[r2SCAN with spin–orbit coupling] marcasite-type OsP2: valence-band spin-splitting energy = 0.00 meV, k-linear spin-splitting coefficient of the valence band = 0.00 eV Å, CB spin splitting = 0.00 meV, SOC-induced spin-splitting parameter α (conduction band) = 0.00 eV Å
[DFT-r2SCAN] orthorhombic Ca2Ni6Cu3Ag (space group No. 44): average DOS within approximately ±0.4 eV of the Fermi level = 0.936 states/eV per atom, enthalpy of mixing ΔH_mix from the P6/mmm end members CaNi3Cu2 and CaNi3Ag2 = 10.19 meV atom⁻¹